GGA-PBE gives Ag1 F6 Ga1 K2 (space group #225) a unit cell volume (Z = 4) of 653.9 Å³ and a volume per atom of 16.35 Å³.

GGA-PBEsol predicts that Ag4 In1 Sb1 Sn2 (space group #139) has a unit-cell volume (16 atoms) of 365.2 Å³ and a volume per atom of 22.83 Å³.

MACE-MPA-0 (machine-learned potential) gives Ag3 Cd2 Sr1 (space group #191) a volume of the conventional unit cell (Z = 1) of 143.1 Å³.

r²SCAN predicts that Co1 Ga8 Ni3 Sc4 (space group #8) has a unit cell volume (32 atoms) of 489.3 Å³.

HSE06+D3 predicts that Cd1 Cr1 O4 (space group #63) has a unit-cell volume of 336.7 Å³ and a number of formula units Z of 4.

HSE gives Cs1 O6 Sc1 Se2 (space group #62) a unit-cell volume of 715.6 Å³ and a number of formula units Z of 4.

r²SCAN+rVV10 predicts that S1 Te2 Y2 (space group #15) has a unit cell volume (40 atoms) of 1260 Å³.

rVV10 predicts that C (space group #227) has a unit cell volume of 46.04 Å³ and a number of atoms in the cell of 8.

GGA-PBEsol predicts that Zr2CS MAX phase (space group P63/mmc) has a unit-cell volume of 120.4 Å³, a number of atoms in the cell of 8 and a volume per atom of 15.05 Å³.

vdW-DF2 predicts that In1 Na1 Se2 (space group #166) has a conventional cell volume (hexagonal axes) of 319.9 Å³ and a number of atoms in the cell of 12.

r²SCAN gives Au1 Ta3 Zn2 (space group #123) a volume of the conventional unit cell of 97.27 Å³ and a number of formula units Z of 1.

PET-OMAD-S (machine-learned potential) gives CdZnTe2 (space group P3m1) a volume of the unit cell of 124.3 Å³ and a number of formula units Z of 1.

PET-OMat-S (machine-learned potential) gives O2 Sn2 Ti5 V1 (space group #38) (remark: doubtful: it relaxed to a cell whose proportions differ from the given one's by over 8%) a conventional cell volume of 301.8 Å³ and a number of atoms in the cell of 20.

rev-vdW-DF2 gives Cl1 S1 Sc1 (space group #187) a cell volume V of 79.41 Å³ and a number of atoms in the cell of 3.

r²SCAN predicts that In1 Ru2 Sc1 (space group #8) has a cell volume of 132.9 Å³, a number of atoms in the cell of 8 and a volume per atom of 16.61 Å³.

r²SCAN gives Be1 O1 Zr3 (space group #63) a volume of the unit cell (Z = 4) of 318.2 Å³.